Calculations on Zr₃IrC (space group Cmcm, no. 63) with DFT (r2SCAN) yield a C11 of 247 GPa, a C12 of 141 GPa, a C13 of 114 GPa, a C22 of 258 GPa, a C23 of 119 GPa and a C33 of 261 GPa. With DFT (r2SCAN), we obtain for a dilute Hf-on-Ti substitution (Hf_{Ti}) in Ti₂CN (space group P4/mmm, no. 123) a dissolution energy at saturation of 0.30 eV and a volume change of 5.1 Å³ per solute atom. With r²SCAN+SOC, we obtain for Cu₂CdGeTeSe₃ (space group Cm, no. 8) (remark: The undoped crystal's own electrons and holes change the coefficient by 10 μV/K or more up to 10¹⁸ per cm³ at 300 K, up to 10¹⁹ at 600 K and up to 10²⁰ at 900 K, and the second set's often at heavier doping and lower temperature too. Those values, of which some even have their sign reversed, hang on the gap, and on giving electrons and holes the same relaxation time. r2SCAN usually makes a gap too narrow. HSE06 gives these bands a gap of 0.72 eV) an undoped electrical conductivity over relaxation time along the third principal axis at 300 K of 0.086 ×10¹⁸ per Ω m s, an undoped electrical conductivity over relaxation time along the third principal axis at 600 K of 0.58 ×10¹⁸ per Ω m s and an undoped electrical conductivity over relaxation time along the third principal axis at 900 K of 1.6 ×10¹⁸ per Ω m s. With r²SCAN+rVV10, we obtain for Y₂Sc₄Te₉ (space group P-3c1, no. 165) an average atomic basin volume of yttrium from Bader analysis of 16.3 Å³, an average atomic basin volume of scandium from Bader analysis of 11.9 Å³ and an average atomic basin volume of tellurium from Bader analysis of 44.1 Å³. With r²SCAN with HSE06 band edges, we obtain for a native Ca interstitial (Caᵢ) in CaTi₂O₅ (space group Pbam, no. 55) (remark: further charges may be stable) an ε(2+/+) − Ev of 3.59 eV and an Ec − ε(2+/+) of 0.70 eV. Calculations on the Ba 3d5/2 core level of Ba5Y8Mn4O21 (space group I4/m) with r²SCAN+U yield a binding energy relative to the valence band maximum of 778.64 eV. Calculations on Ba₄Au₂In (space group Cmmm, no. 65) with DFT (r2SCAN) yield an absorptive part of the interband relative permittivity at 3 eV of 4.5 and an absorptive part of the interband relative permittivity at 5 eV of 3.9. With DFT (r2SCAN), we obtain for Y2Sc4Si3O2 (space group I4/mmm) an absorptive part of the interband relative permittivity at 3 eV of 9.8 and an absorptive part of the interband relative permittivity at 5 eV of 7.1. With DFT (r2SCAN), we obtain for Sr₂MnHfSe₅ (space group Cmc2₁, no. 36) an antiferromagnetic transition temperature of 32 K, a MFA critical temperature Tc of 179 K, a Curie–Weiss θ of -184 K, a bandwidth of spin-wave excitations of 19 meV and a maximum magnon velocity of 12 km/s. Calculations on SnTaMoS6 (space group P3m1) with hybrid DFT (HSE06) yield an electronic DOS in a window of about ±0.2 eV centered on the Fermi energy of 0.215 states/eV per atom. With DFT (r2SCAN), we obtain for In₆SnBi (space group P4/mmm, no. 123) a mean atoms-in-molecules (AIM) charge on In of 0.08 e, a mean atoms-in-molecules (AIM) charge on Sn of -0.18 e and a mean atoms-in-molecules (AIM) charge on Bi of -0.28 e. Calculations on La-Al-Hf-Si-O glass (cation ratio La:Al:Hf:Si = 41:28:17:14) with r²SCAN+rVV10 (remark: a learned potential made the glass; this method failed its lab check; its conductivities tend to be low) yield an AF thermal conductivity at 300 K of 0.722 W/(m K) and a thermal diffusivity at 300 K of 0.329 mm²/s. Calculations on YbCuAl2 (space group R-3m) with DFT (r2SCAN) yield a width of the hyperbolic region of 0.00 eV and a mean interband ε″ (800–2500 nm) of 53. With DFT-PBEsol, we obtain for YInSc₂Te₂ (space group P4mm, no. 99) ((001) in-plane biaxial strain of +0.8%) (remark: without LO-TO splitting) a highest-frequency Γ mode without LO–TO splitting of 260 1/cm. Calculations on BiIrMo₃O₁₂ (space group R-3, no. 148) with DFT (r2SCAN) yield a ρ_calc of 4.34 g cm⁻³, an E_hull (compound itself excluded from the hull) of 38 meV per atom and an energy of cohesion of 5.33 eV atom⁻¹. Calculations on Li₂PaNpN₄ (space group I-4m2, no. 119) with DFT (r2SCAN) yield an electron DOS effective mass of 9.5 m_e, an effective density of states at the conduction band edge at 300 K of 7.3e+20 cm⁻³, a separation between the lowest conduction band and the next one of the same spin of 0.04 eV, an effective mass of holes of 3.1 m_e, an effective hole mass for density of states calculations of 3.2 m_e and a NV (300 K) of 1.4e+20 cm⁻³. Calculations on antisite Zn on the Se sublattice (Zn_{Se}) in ordered Mg₀.₅Zn₀.₅Se (space group I-42d, no. 122) with r²SCAN+rVV10 with HSE06 band edges (remark: further charges may be stable) yield an ε(4+/2+) − Ev of 0.14 eV, an Ec − ε(4+/2+) of 2.92 eV, an ε(2+/+) − Ev of 1.55 eV, an Ec − ε(2+/+) of 1.51 eV, an ε(+/0) − Ev of 1.72 eV and an Ec − ε(+/0) of 1.34 eV. With PET-OMAD-S (machine-learned potential), we obtain for a neutral native Rh interstitial (Rhᵢ) in RuRhAl₁₂ (space group Amm2, no. 38) (28 atoms per supercell, pure elements as reference) a formation enthalpy of -1.3 eV. Calculations on MgCu₃B (space group Pm-3m, no. 221) with DFT-PBEsol yield a computed band gap of 0.0 eV. With DFT (r2SCAN), we obtain for MgAg5 (space group Amm2) an optical absorption per unit volume of a small spherical particle in water between 400 and 700 nm of 21 μm²/μm³ and an optical absorption per unit volume of a small spherical particle in water between 700 and 1350 nm of 1.3 μm²/μm³. Calculations on K2Fe(SO4)F3 (space group Pbcn) with r²SCAN+U yield a compression modulus of 33 GPa. Calculations on the neutral P vacancy (V_{P}) (5-fold site) in La₃Cu₄P₄O₂ (space group I4/mmm, no. 139) (26-atom simulation cell) with DFT (r2SCAN) yield an average outward relaxation of the first-neighbor shell around the defect of 0.111 angstrom and a largest atomic shift in the host crystal of 0.173 angstrom. With r²SCAN+D4+SOC, we obtain for La₆Al₃Zn₂Cd (space group Cmmm, no. 65) a mean atomic volume of 27 A^3/atom. Calculations on a WOs₃(0001) slab (space group P6₃/mmc, no. 194) with RPBE (remark: on (0001), next to Os and W) yield a DFT-RPBE N₂ dissociation barrier relative to the adsorbed molecule of 1.47 eV, an activation barrier Ea for dissociating gaseous N₂ on the surface, calculated with the RPBE functional of 1.18 eV, a RPBE dissociative adsorption energy of N₂ (adjacent fragments) of 0.14 eV and an ETS for N₂ dissociation in RPBE of 1.176 eV.